Computed values

InMg2Ca3 (space group Cmmm) | r2SCAN | width of hyperbolic range 0.00 eV | mean interband ε2 from 800 to 2500 nm 14
AlCuLa6 (space group I4/mmm) | r2SCAN | width of hyperbolic range 0.00 eV | mean interband ε2 from 800 to 2500 nm 45
Al2Cu4MgSc (space group P4/mmm) | r2SCAN | width of hyperbolic range 0.00 eV | mean interband ε2 from 800 to 2500 nm 40
Tm3Ir (space group Pnma) | r2SCAN | width of hyperbolic range 0.00 eV | mean interband ε2 from 800 to 2500 nm 35
Au4Sr3 (space group Immm) | r2SCAN | width of hyperbolic range 0.00 eV | mean interband ε2 from 800 to 2500 nm 15
Zn5Ca (space group P6/mmm) | r2SCAN | width of hyperbolic range 0.00 eV | mean interband ε2 from 800 to 2500 nm 29
SnSr2Sb2 (space group P4/mbm) | r2SCAN+rVV10 | width of hyperbolic range 0.00 eV | mean interband ε2 from 800 to 2500 nm 17
CaYPdCu (space group Amm2) | r2SCAN | width of hyperbolic range 0.00 eV | mean interband ε2 from 800 to 2500 nm 36
Mg4Au3Sn (space group R-3m) | r2SCAN | width of hyperbolic range 0.00 eV | mean interband ε2 from 800 to 2500 nm 53
Pt3RuSc4 (space group P4/mmm) | r2SCAN | width of hyperbolic range 0.00 eV | mean interband ε2 from 800 to 2500 nm 26
SnAu3Y2 (space group Pmm2) | r2SCAN | width of hyperbolic range 0.00 eV | mean interband ε2 from 800 to 2500 nm 27
Ga3Pd2La2 (space group C2/m) | r2SCAN | width of hyperbolic range 0.00 eV | mean interband ε2 from 800 to 2500 nm 46